{"compound": "tetragonal Sn (101)/tetragonal InPS4 (100) interface", "method": "r²SCAN+rVV10", "remark": "this method failed a lab check: work of separation", "work of interfacial separation [J/m^2]": 0.63}
{"compound": "Au (111) deposited on diamond-structured C (110)", "method": "r²SCAN+rVV10", "vertical distance across the interface [Å]": 1.96}
{"compound": "Sn3S5Se", "space_group": "P31m, no. 157", "system": "freestanding sheet, 2 layers", "method": "SevenNet-l3i5+D3(BJ) (machine-learned potential)", "cleavage energy [J/m^2]": 0.33}
{"compound": "SrSnF4", "space_group": "P4/nmm", "method": "r²SCAN with spin–orbit coupling", "spin splitting of the valence band [meV]": 0.00, "valence-band spin-splitting strength α_v [eV Å]": 0.00, "SOC-induced conduction-band spin splitting [meV]": 0.00, "spin-splitting strength α in the conduction band [eV Å]": 0.00}
{"compound": "scheelite-type BaMoO4", "space_group": "I4_1/a, no. 88", "method": "DFT-HSE06", "calculated min. direct gap [eV]": 5.59, "calculated E_g^SOC [eV]": 5.58, "lab value": "optical gap 4.47 eV (scheelite, powder, ball-milled 30 min at 850 rpm, crystallite size 27 nm, UV-Vis absorption), optical gap 4.3 eV (scheelite, powder, solid-state synthesis at 900 C, crystallite size 154 nm, UV-Vis absorption)"}
{"compound": "Au7Ga3", "space_group": "P6_3mc, no. 186", "method": "DFT-r2SCAN", "reflectance (λ = 450 nm) [%]": 66, "reflectance (λ = 550 nm) [%]": 70, "reflectance (λ = 633 nm) [%]": 71, "reflectance (λ = 650 nm) [%]": 71}
{"compound": "PdCu contact on Cd2SeTe (001)", "method": "DFT-r2SCAN", "interface energy [J/m^2]": 0.45}
{"compound": "Zr4P2Se3S", "space_group": "Pm, no. 6", "system": "-0.75% uniaxial strain along [100]", "method": "HSE06+D3(BJ)", "energy difference ΔE with respect to the unstrained lattice [meV per atom]": 0.580, "tension-positive uniaxial stress [GPa]": -1.176}
{"compound": "YSc2S", "space_group": "R3m, no. 160", "method": "DFT-r2SCAN", "calculated energy band gap [eV]": 0.00}
{"compound": "RaUO4", "space_group": "Pbcm, no. 57", "system": "temperature: 600", "method": "r²SCAN+U", "κ_ph ∥ c (600 K, BTE, r2SCAN with Hubbard U) [W/m·K]": 1.87}
{"compound": "CuCo3Sn2S8", "space_group": "Imm2", "method": "DFT-HSE06", "calculated energy band gap [eV]": 0.00}
{"compound": "Bi3MgZn2O8", "space_group": "P-1", "method": "DFT-r2SCAN", "density [g/cc]": 7.42, "formation energy ΔE_cp relative to the most competing phases [meV per atom]": 78, "E_coh per atom [eV/atom]": 3.96, "density of states at the Fermi energy [per eV per atom]": 0.20}
{"compound": "BaAg2VS4", "space_group": "I222, no. 23", "method": "HSE12", "atomic volume [Å³/atom]": 24.0}
{"compound": "Ca3TeO6", "space_group": "R3", "method": "DFT-HSE06", "calculated energy band gap [eV]": 5.26}
{"compound": "Rh8InSb2", "space_group": "Immm, no. 71", "method": "DFT-r2SCAN", "Re(ε) at 633 nm": -11, "imaginary dielectric function ε_2(633 nm)": 27}
{"compound": "Y5InTe4", "space_group": "I4/m, no. 87", "method": "r²SCAN+rVV10", "imaginary part of the dielectric constant due to interband transitions at 3 eV": 5.8, "imaginary part of the dielectric constant due to interband transitions at 5 eV": 7.7}
{"compound": "tetragonal AlGaAs2 (100) [zincblende (110)] grown on orthorhombic Ca3SiO (100)", "method": "r²SCAN+rVV10 with HSE06 band edges", "E_v(film) - E_v(substrate) [eV]": -0.85, "E_c(film) - E_c(substrate) [eV]": 0.34}
{"compound": "Cd2SeS", "space_group": "P3m1", "method": "r²SCAN+rVV10 with HSE06 band edges", "Fermi-level limit for hole doping measured upward from the top of the valence band [eV]": -0.19, "n-type doping limit below the CBM [eV]": -0.82}
{"compound": "ordered SrSe0.75S0.25", "space_group": "R-3m, no. 166", "system": "point defect V_S", "method": "r²SCAN+rVV10 with HSE06 band edges", "remark": "further charges may be stable", "(2+/1+) double donor level above the valence band [eV]": 1.24, "(2+/1+) double donor level below the conduction band [eV]": 1.85, "(1+/0) donor level above the valence band [eV]": 2.50, "(1+/0) donor level below the conduction band [eV]": 0.59}
{"compound": "Cs6PbBr8", "space_group": "R-3", "method": "r²SCAN+rVV10", "atomic volume [Å³/atom]": 43.0}
{"compound": "Ag4Se", "space_group": "I4/m", "method": "DFT-r2SCAN", "lightness (L*)": 72, "CIELAB red-green coordinate a*": 2, "CIE 1976 b* coordinate": -3, "colour coordinate C* (CIELAB)": 3}
{"compound": "Cs4InAsCl12", "space_group": "P4/mmm, no. 123", "method": "r²SCAN+rVV10", "nearest-neighbour As–Cl distance [Å]": 2.26, "nearest-neighbour In–Cl distance [Å]": 2.52, "nearest-neighbour Cs–Cl distance [Å]": 3.48}
{"compound": "PdCu2Ag", "space_group": "Cmmm, no. 65", "method": "DFT-r2SCAN", "bulk modulus B [GPa]": 151}
{"compound": "amorphous Y0.6Al0.4O1.5 on Si", "method": "DFT-r2SCAN", "remark": "a learned potential made the glass; this method failed its lab check", "insulator mass density ρ [g/cc]": 4.285, "electronic contribution to the insulator's dielectric constant": 3.353}
{"compound": "Ba2Pd6GeB", "space_group": "R-3m, no. 166", "method": "DFT-r2SCAN", "number of 5p electrons per barium atom in filled states": 6.0, "centroid of the occupied Ba 5p PDOS (E_F = 0) [eV]": -13.44, "number of 4d electrons per palladium atom in filled states": 9.4, "centroid of the occupied Pd 4d PDOS (E_F = 0) [eV]": -3.08, "number of 4s electrons per germanium atom in filled states": 1.5, "centroid of the occupied Ge 4s PDOS (E_F = 0) [eV]": -9.05}
{"compound": "K4Sc3US8", "space_group": "R-3m, no. 166", "method": "DFT-r2SCAN", "E_form [eV/atom]": -1.96}
{"compound": "Gd2Ge2O7", "space_group": "P-1, no. 2", "method": "r²SCAN shifted to the HSE06 gap", "long-wavelength index of refraction": 1.87, "clamped-ion dielectric permittivity ε(∞)": 3.49, "n at 589 nm": 1.90, "zero-frequency electronic birefringence Δn(0)": 0.024, "birefringence at 589 nm": 0.025, "V_d": 49, "lab value": "Gd2Ge2O7 (phase not stated): refractive index 1.922"}
{"compound": "NaPrP2S6", "space_group": "P21/c", "method": "DFT-r2SCAN", "remark": "4f levels left out", "energy above hull (E_hull) [meV per atom]": 0.0, "density [g/cc]": 3.04}
{"compound": "Ag2HgSiS4", "space_group": "Pmn2_1, no. 31", "method": "DFT-PBEsol", "median optical excitation energy [eV]": 4.696, "orientationally averaged effective hole mass (harmonic average) [m_e]": 0.796}
{"compound": "Bi3InO6", "space_group": "R-3", "method": "DFT-r2SCAN", "density [g/cc]": 8.41, "formation energy ΔE_cp relative to the most competing phases [meV per atom]": 59, "E_coh per atom [eV/atom]": 4.00}
{"compound": "RaTm2Se4", "space_group": "Pnma", "method": "the study of doping limits (r²SCAN, against HSE06's band edges)", "p-type pinning energy relative to the VBM [eV]": -0.52, "E_CBM − E_pin for n-type doping [eV]": -0.92, "max(n-type doping limit below CBM, p-type doping limit above VBM) [eV]": -0.52}
{"compound": "HfO2", "system": "interstitial fluorine diffusion, monoclinic, charge state -1", "method": "DFT-r2SCAN", "remark": "this method missed its lab check", "migration energy within the (1 0 0) plane [eV]": 1.52}